- Zn$_{3}$Al in No. 123, Zn-site Ni ($\mathrm{Ni_{Zn}}$) (next to 4 Al and 8 Zn), on 1 of 24 sublattice sites: PET-OMat-S (machine-learned potential) substitution energy -0.69 eV
- Ga$_{6}$AlAs$_{5}$Sb$_{2}$ in No. 1, Sb-site Si ($\mathrm{Si_{Sb}}$) (next to 3 Al and 1 Ga), on 1 of 6 sublattice sites: PET-OMAD-S (machine-learned potential) substitution energy 0.62 eV
- MAX-phase Ti$_{2}$GaN, Ti-site Ag ($\mathrm{Ag_{Ti}}$), on 1 of 16 sublattice sites: PBEsol substitution energy 3.59 eV
- Zr8In2C3N3 in P-3m1, W substituting for Zr (next to 6 C), 1 in 24: HSE06 substitution energy 2.18 eV
- CoCu$_{2}$Al$_{2}$ in No. 107, Co-site Mn ($\mathrm{Mn_{Co}}$), on 1 of 5 sublattice sites: PBEsol substitution energy 0.56 eV
- LiCa$_{2}$NTe in No. 123, Li-site Zn ($\mathrm{Zn_{Li}}$), on 1 of 6 sublattice sites: PBEsol (remark: doubtful) substitution energy 0.78 eV
- HgIn$_{2}$Se$_{2}$Te$_{2}$ in No. 5, In-site Zn ($\mathrm{Zn_{In}}$) (site 1 of 2), on 1 of 10 sublattice sites: PET-OMat-S+D3(BJ) (machine-learned potential) substitution energy 0.40 eV
- smirnite (Bi$_{2}$TeO$_{5}$), Bi-site P ($\mathrm{P_{Bi}}$) (3-fold site), on 1 of 8 sublattice sites: r²SCAN+D3(BJ)-ATM substitution energy -0.85 eV